Computed values

r2SCAN+rVV10 run on SrCaSn2S4 (P2/m) finished: m_e* = 0.33 m_e
r2SCAN run on glassy Al0.67Ta0.33O1.83 (remark: a learned potential made the glass) finished: ε(0) = 10.488
r2SCAN run on LaAu2In (P63/mmc, no. 194) finished: number of 5s electrons per indium atom in filled states = 1.3, indium 5s band centre (filled states only, Fermi level at zero) = -5.71 eV, number of 5p electrons per indium atom in filled states = 2.2, indium 5p band centre (filled states only, Fermi level at zero) = -2.64 eV
r2SCAN+rVV10 and r2SCAN run on Sr2SnSeS3 (Ama2, no. 40) (remark: signs depend on the cell's orientation) finished: piezoelectric stress constant (e15) = -0.50 C m⁻², piezoelectric stress constant (e24) = 0.31 C m⁻², piezoelectric stress constant (e31) = -0.31 C m⁻², piezoelectric stress constant (e32) = 0.10 C m⁻², piezoelectric stress constant (e33) = 0.20 C m⁻²
r2SCAN run on Ba2Rh3PtSn4 (P-4m2, no. 115) finished: bandwidth of hyperbolic dispersion = 0.00 eV, average interband contribution to Im(ε) in the 800–2500 nm range = 35
r2SCAN run on K2Na2IrO4 (P21/c, no. 14) finished: G = 21.3 GPa, tensile modulus = 56.0 GPa, Poisson's ratio = 0.32, mass per unit volume = 4.43 g/cm^3, inverse volume compressibility = 50.9 GPa, elastic anisotropy (universal index) = 1.3
HSE06 run on diamond cubic Si (Fd-3m), S on Si's site next to interstitial O finished: binding energy E_b (Fermi level at the valence band maximum, energy cost of separating the pair) = 0.43 eV, binding energy E_b (Fermi level in the middle of the gap, energy cost of separating the pair) = 0.48 eV, binding energy E_b (Fermi level at the conduction band minimum, energy cost of separating the pair) = 0.58 eV, binding energy E_b (neutral pair from neutral constituents, energy cost of separating the pair) = 0.58 eV
HSE06 run on La3Al2In4 (C2/m, no. 12) finished: DOS near E_F (about ±0.2 eV) = 0.342 states/eV per atom
GLLB-SC run on ordered Mg0.75Cd0.25S (P-43m, no. 215), uniaxial ε_[001] = -2.25%, ε_⊥ = 0 finished: calculated minimum direct band gap = 4.861 eV
r2SCAN run on MgPd2Pt5 (I4/mmm, no. 139) finished: mass per unit volume = 16.66 g/cm^3, decomposition energy (negative if stable) = -11 meV per atom, cohesive energy E_c = 5.14 eV atom⁻¹, density of states at the Fermi energy = 0.85 per eV per atom
r2SCAN+rVV10 run on HfTiCBr2 (P3m1, no. 156) finished: formation energy per atom = -1.3 eV atom⁻¹
r2SCAN run on A15 Nb3Al (Pm-3n), dilute Mn solute (remark: it replaces Al) finished: enthalpy of solution at saturation = -0.37 eV, misfit volume ΔV = -1.7 Å³ per solute atom, magnetic moment of the solute atom = 3.1 μB
r2SCAN+rVV10 run on Cu3SbTe4 (I-42m), (102) surface finished: workfunction = 5.1 eV
PBEsol+DMFT run on TiBi2ScO6 (R3, no. 146) finished: maximum dynamically screened moment of a d shell in the paramagnetic state = 0.267 μB, maximum short-time (τ = 0) d-shell moment = 1.253 μB, m*/m_band = 1.322
PBEsol+DMFT run on Cr3PtAu4 (P2/m), +2.4% uniaxial strain along [100] finished: maximum dynamically screened moment of a d shell in the paramagnetic state = 4.339 μB, maximum short-time (τ = 0) d-shell moment = 4.423 μB
r2SCAN+rVV10 run on HgHfSe2 (R-3m) finished: principal component of the electric field gradient at the hafnium site = -6.19 ×10²¹ V/m², hafnium electric field gradient (EFG) asymmetry parameter = 0.01, Hf quadrupolar coupling magnitude = 504 MHz, position of the highest-frequency peak in the hafnium NQR spectrum = 108 MHz, principal component of the electric field gradient at the selenium site = 1.59 ×10²¹ V/m², selenium electric field gradient (EFG) asymmetry parameter = 0.00